1. Y3CSb (Cmcm): r2SCAN meta-GGA fractional change in magnetic moment per fractional change in volume 0.93, B 78.0 GPa
2. Sc-Zr-Zn compound Sc2ZrZn9 (R-3m): r2SCAN meta-GGA fractional change in magnetic moment per fractional change in volume 1.04, B 101 GPa